Computed values

trigonal BiSnBr in P3m1; r²SCAN+D3(BJ); unit cell volume 101.7 Å³; number of atoms in the cell 3
CaRhN in P42/mmc; r2SCAN meta-GGA; unit cell volume 96.84 Å³; number of formula units Z 2
full-Heusler Pd2LiGe; B3LYP; unit cell volume (16 atoms) 230.2 Å³
body-centered cubic niobium; r²SCAN+SOC; unit cell volume (2 atoms) 36.01 Å³
rhombohedral Ru2Sc4Li in R-3m; DFT-LDA; unit cell volume (hexagonal axes, 21 atoms) 373.8 Å³; volume per atom 17.80 Å³
InB3As4 in Cm; MS1; unit cell volume 372.8 Å³; number of formula units Z 2; volume per atom 23.30 Å³
α-quartz silica; Tersoff (force field); unit cell volume (9 atoms) 123.6 Å³
tetragonal NiNaSe in P4/nmm; r2SCAN meta-GGA; unit cell volume (Z = 2) 106.5 Å³; volume per atom 17.75 Å³
In3Al2F9 in R-3c; r2SCAN meta-GGA; unit cell volume (hexagonal axes) 1333 Å³; number of atoms in the cell 84
CoNi2CuAl4 in Pmmm; DFT (PBEsol); unit cell volume (8 atoms) 95.47 Å³
A15 GaCr3 in Pm-3n; DFT (PBEsol); unit cell volume (8 atoms) 93.28 Å³
Ba3BiO in Pm-3m; DFT (PBEsol); unit cell volume (Z = 1) 154.5 Å³; volume per atom 30.90 Å³